DFT results

1. Ni6Co4LaGd (space group Pmmm): PBE+U unit-cell volume 169.4 Å³, number of atoms in the cell 12
2. fluorite-type praseodymium dihydride: vdW-DF3-opt2 unit-cell volume (12 atoms) 168.7 Å³, volume per atom 14.06 Å³
3. BiSbSe3 (space group R3m): PBE+D3(BJ) unit-cell volume (hexagonal axes) 408.2 Å³, number of formula units Z 3, volume per atom 27.21 Å³
4. Al4N3P (space group P3m1): DFT-r2SCAN unit-cell volume (Z = 1) 99.79 Å³
5. TiHf3S8 (space group R-3m): DFT-PBEsol unit-cell volume (hexagonal axes) 762.8 Å³, number of formula units Z 3
6. VMoS2Se2 (space group P-6m2): r2SCAN+D3(BJ) unit-cell volume (6 atoms) 113.6 Å³
7. ZrSi2O6 (space group C222): MACE-MPA-0 (machine-learned potential) unit-cell volume (Z = 2) 315.0 Å³
8. SrAgZnSi2 (space group I-4m2): MACE-MPA-0 (machine-learned potential) unit-cell volume (10 atoms) 200.5 Å³, volume per atom 20.05 Å³